First-principles data

At the LDA level, cubic In3BSb4 (P-43m, no. 215) shows a minimum optical phonon frequency ω_min at the Γ point (imaginary modes negative) of 39.77 1/cm.
At the rSCAN level, rhombohedral ordered Sn0.5Ge0.5S0.5Se0.5 (R3m, no. 160) shows a minimum optical phonon frequency ω_min at the Γ point (imaginary modes negative) of 58.14 1/cm.
In the lab, Ga (Cmce) at ambient pressure shows an electron–phonon coupling constant of 0.4. At the PBEsol level, Ga (Cmce) (at 10 GPa) shows a minimum optical phonon frequency ω_min at the Γ point (imaginary modes negative) of 85.76 1/cm, an electron-phonon coupling constant λ of 0.313 and a mean free path l_e of conduction electrons at 300 K of 18.04 nm.
According to PET-MAD-S 1.6 (machine-learned potential), tetragonal InYAl2N4 (I-4, no. 82) has a minimum optical phonon frequency ω_min at the Γ point (imaginary modes negative) of 167.5 1/cm, a directionally averaged lattice thermal conductivity κ_L at 300 K of 20.85 W m⁻¹ K⁻¹, an in-plane (⊥ c) lattice thermal conductivity at 300 K of 22.31 W m⁻¹ K⁻¹, a κ_L,c(300 K) of 17.95 W m⁻¹ K⁻¹ and a κ_l,avg (300 K, no isotope scattering) of 20.89 W m⁻¹ K⁻¹.